{"formula": "Hg4BeSe5", "sg": "I-4", "case": "lithium-on-mercury substitution, growth conditions giving the lowest defect formation energy", "xc": "r²SCAN+rVV10 with HSE06 band edges", "formation energy in the +1 charge state with the Fermi level at the valence band maximum [eV]": 1.05, "formation energy in the 0 charge state with the Fermi level at the valence band maximum [eV]": 0.55, "formation energy in the -1 charge state with the Fermi level at the valence band maximum [eV]": 0.56}
{"formula": "ZrCuSiAs-type LaZnAsO", "sg": "P4/nmm", "case": "oxygen-on-arsenic antisite defect, growth conditions giving the lowest defect formation energy", "xc": "r²SCAN with HSE06 band edges", "formation energy in the +1 charge state with the Fermi level at the valence band maximum [eV]": 1.01, "formation energy in the -1 charge state with the Fermi level at the valence band maximum [eV]": 2.58}
{"formula": "Bi2(SeO3)3", "sg": "P2_1/c", "case": "interstitial lithium, growth conditions giving the lowest defect formation energy", "xc": "r²SCAN with HSE06 band edges", "remark": "further charges may be stable", "formation energy in the +1 charge state with the Fermi level at the valence band maximum [eV]": -1.66, "formation energy in the 0 charge state with the Fermi level at the valence band maximum [eV]": 1.54}
{"formula": "zinc-blende BeSe", "sg": "F-43m", "case": "As on Se's site, in the growth that favours it most", "xc": "r²SCAN with HSE06 band edges", "remark": "further charges may be stable", "formation energy in the 0 charge state with the Fermi level at the valence band maximum [eV]": 0.95, "formation energy in the -1 charge state with the Fermi level at the valence band maximum [eV]": 2.23}
{"formula": "InGaAlSb3", "sg": "Imm2", "case": "carbon-on-antimony substitution, 2b lattice site, (x, y, z) = (0, 0.5, 0.59), growth limit where this defect forms most easily", "xc": "r²SCAN+rVV10 with HSE06 band edges", "formation energy in the 0 charge state with the Fermi level at the valence band maximum [eV]": 2.74, "formation energy in the -1 charge state with the Fermi level at the valence band maximum [eV]": 2.76}
{"formula": "orthorhombic ZnSiN2", "sg": "Pna21", "case": "O on N's site, site 4a at 0.06 0.6 0.35, in the growth that favours it most", "xc": "r²SCAN with HSE06 band edges", "remark": "further charges may be stable", "formation energy in the +1 charge state with the Fermi level at the valence band maximum [eV]": -1.95, "formation energy in the -1 charge state with the Fermi level at the valence band maximum [eV]": 7.39}
{"formula": "double perovskite Ba2DySbO6", "case": "oxygen-site vacancy, growth conditions giving the lowest defect formation energy", "xc": "r²SCAN with HSE06 band edges", "remark": "further charges may be stable", "formation energy in the +2 charge state with the Fermi level at the valence band maximum [eV]": -3.67, "formation energy in the +1 charge state with the Fermi level at the valence band maximum [eV]": -1.13, "formation energy in the 0 charge state with the Fermi level at the valence band maximum [eV]": 1.52}
{"formula": "MgZn7O8", "sg": "P3m1", "case": "interstitial Zn, in the growth that favours it most", "xc": "r²SCAN with HSE06 band edges", "remark": "further charges may be stable", "formation energy in the 0 charge state with the Fermi level at the valence band maximum [eV]": 3.50}